Task: estimate the SevenNet-0+D3(BJ) (machine-learned potential) result for a sheet of Sc2O2ClBr (Pmm2) (3 layers).
Answer: cleavage energy E<sub>cl</sub> 0.23 J/m²

Task: estimate the r2SCAN result for monoclinic yttrium silver selenide (YAgSe<sub>2</sub>) (C2/m) (-0.5% biaxial strain parallel to (010)).
Answer: distance from Y to its farthest first-shell neighbor 2.882 Å and lattice strain perpendicular to the (010) planes 0.345 %

Q: What does r2SCAN+rVV10 give for orthorhombic Cs<sub>5</sub>Au<sub>2</sub>HCl (Cmcm)?
A: The Au-5d N(E<sub>F</sub>) per eV per Au atom is 0.006, the H-1s N(E<sub>F</sub>) per eV per H atom is 0.051 and the Cl-3p N(E<sub>F</sub>) per eV per Cl atom is 0.028.

Task: estimate the r2SCAN result for TlInAs2O7 (P-1).
Answer: hull distance 0.0 meV/atom, atomization energy per atom 4.20 eV/atom, density 5.61 g/cm3 and SOC-corrected formation energy -1.443 eV/atom
Measurements on TlInAs2O7 (P-1) find a density of 5.66 g/cm³ (triclinic, single crystal, calculated from X-ray cell).